compound  symmetry  method  result
CuZnGa2  P21/m  r²SCAN  unit cell volume 122.5 Å³; number of atoms in the cell 8; volume per atom 15.31 Å³
ZnTiO3  Cmc21  HSE  volume of the unit cell 210.7 Å³; number of atoms in the cell 20
YHg2  P6/mmm, no. 191  r²SCAN+rVV10  cell volume V 70.11 Å³; number of formula units Z 1; volume per atom 23.37 Å³
Cs3ZnF5  P-43m  r²SCAN  conventional cell volume (9 atoms) 226.1 Å³